Simulation summary

r²SCAN predicts that MgNi4Sb in F-43m has an interband ε2 (0.5 eV) of 131, an interband ε2 (0.75 eV) of 55, an interband ε2 (1 eV) of 41, an interband ε2 (1.25 eV) of 31, an interband ε2 (1.5 eV) of 23 and an interband ε2 (2 eV) of 24.